Calculated properties

Q: What does HSE give for lutetium scandium sulfide (LuSc2S4) (C2/m, no. 12)?
A: The formation energy is -2.19 eV per atom.